Computed values

Formula & Symmetry & Functional & Result \\
\hline
monoclinic PtRh5Te12 (platinum rhodium telluride) & C2/m & r2SCAN+rVV10 & states at Fermi level with spin-orbit coupling 0.43 per eV per atom \\
hexagonal Ca6CuSb2 (calcium copper antimonide) & P-62m & r2SCAN+rVV10 & states at Fermi level with spin-orbit coupling 0.13 per eV per atom \\
tetragonal Zr2AuGe2 (zirconium gold germanide) & P4/mbm & r2SCAN meta-GGA & states at Fermi level with spin-orbit coupling 0.34 per eV per atom \\
tetragonal Hf-Nb-Zn compound HfNbZn2 & P4/mmm & r2SCAN meta-GGA & states at Fermi level with spin-orbit coupling 0.51 per eV per atom; cohesive energy with spin-orbit coupling 4.00 eV/atom \\
hexagonal Sc-Zr-Fe-Bi compound Sc3Zr3FeBi2 & P-62m & r2SCAN meta-GGA & states at Fermi level with spin-orbit coupling 0.54 per eV per atom \\
monoclinic Ta-Pd-Au compound TaPd8Au2 & C2/m & r2SCAN meta-GGA & states at Fermi level with spin-orbit coupling 0.33 per eV per atom \\
tetragonal La-Pd-In-Sn compound La2Pd3InSn4 & P-4m2 & r2SCAN meta-GGA & states at Fermi level with spin-orbit coupling 0.36 per eV per atom \\
Mg4PdPt15 & P4/mmm & r2SCAN meta-GGA & states at Fermi level with spin-orbit coupling 0.86 per eV per atom \\
monoclinic AgTeSe3 & C2/m & r2SCAN+rVV10 & states at Fermi level with spin-orbit coupling 0.06 per eV per atom \\
tetragonal U-Ru-Ga compound URuGa5 & P4/mmm & r2SCAN meta-GGA & states at Fermi level with spin-orbit coupling 0.56 per eV per atom \\
hexagonal Hf-Ta-Ru compound Hf2Ta3Ru & P6_3/mmc & r2SCAN meta-GGA & states at Fermi level with spin-orbit coupling 0.41 per eV per atom; cohesive energy with spin-orbit coupling 7.07 eV/atom \\
orthorhombic Sc-Ru-Ir-Ga compound ScRuIrGa & Pmmm & r2SCAN meta-GGA & states at Fermi level with spin-orbit coupling 0.39 per eV per atom \\
orthorhombic Y-Fe-Sn compound Y2FeSn6 & Cmmm & r2SCAN meta-GGA & states at Fermi level with spin-orbit coupling 0.39 per eV per atom \\
tetragonal Ru-Au-Zn compound RuAuZn & P4/nmm & r2SCAN meta-GGA & states at Fermi level with spin-orbit coupling 0.46 per eV per atom \\
tetragonal V-W-Ru compound V4WRu & P4/mmm & r2SCAN meta-GGA & states at Fermi level with spin-orbit coupling 0.54 per eV per atom; cohesive energy with spin-orbit coupling 5.61 eV/atom \\
orthorhombic Ag-Ga-Sn compound AgGaSn & Imm2 & r2SCAN meta-GGA & states at Fermi level with spin-orbit coupling 0.27 per eV per atom \\
La6PtBi2 & P-62m & r2SCAN+rVV10 & states at Fermi level with spin-orbit coupling 0.74 per eV per atom \\
orthorhombic PdI4Br & Amm2 & r2SCAN+rVV10 & states at Fermi level with spin-orbit coupling 0.65 per eV per atom \\
orthorhombic Ta-Nb-Ru compound TaNb2Ru5 & Pbam & r2SCAN meta-GGA & states at Fermi level with spin-orbit coupling 0.36 per eV per atom; cohesive energy with spin-orbit coupling 6.68 eV/atom \\
orthorhombic Mn-Ni-Pt compound Mn3NiPt4 & Cmmm & r2SCAN meta-GGA & states at Fermi level with spin-orbit coupling 0.57 per eV per atom; cohesive energy with spin-orbit coupling 4.94 eV/atom \\
La2IrPt & P21/m & r2SCAN meta-GGA & states at Fermi level with spin-orbit coupling 0.52 per eV per atom; cohesive energy with spin-orbit coupling 5.80 eV/atom \\
orthorhombic Mg-Rh-Sn compound Mg3RhSn2 & Immm & r2SCAN meta-GGA & states at Fermi level with spin-orbit coupling 0.38 per eV per atom \\
orthorhombic IrZnGe2 (iridium zinc germanide) & Cmcm & r2SCAN meta-GGA & states at Fermi level with spin-orbit coupling 0.31 per eV per atom \\
tetragonal Ta-Pd-Pt compound TaPd2Pt5 & I4/mmm & r2SCAN meta-GGA & states at Fermi level with spin-orbit coupling 0.89 per eV per atom \\
RbCoNp2S4 & Cmcm & r2SCAN meta-GGA & states at Fermi level with spin-orbit coupling 0.21 per eV per atom \\
rhombohedral La2BiS (lanthanum bismuth sulfide) & R-3m & r2SCAN+rVV10 & states at Fermi level with spin-orbit coupling 0.52 per eV per atom \\
hexagonal Y3IrAl3GeSi & P-6 & r2SCAN meta-GGA & states at Fermi level with spin-orbit coupling 0.25 per eV per atom \\
orthorhombic ordered Ta0.5Nb1.5Ru & Cmmm & r2SCAN meta-GGA & states at Fermi level with spin-orbit coupling 0.45 per eV per atom; cohesive energy with spin-orbit coupling 6.71 eV/atom \\
tetragonal Ta-Sn compound Ta3Sn & P4/mmm & r2SCAN meta-GGA & states at Fermi level with spin-orbit coupling 0.95 per eV per atom \\
rhombohedral AlTeS2 & R-3m & r2SCAN meta-GGA & states at Fermi level with spin-orbit coupling 0.29 per eV per atom \\
monoclinic Ac4RhO7 (actinium rhodium oxide) & C2/m & r2SCAN meta-GGA & states at Fermi level with spin-orbit coupling 0.15 per eV per atom \\
Ca2AgSb & Fm-3m & r2SCAN+rVV10 & states at Fermi level with spin-orbit coupling 0.04 per eV per atom \\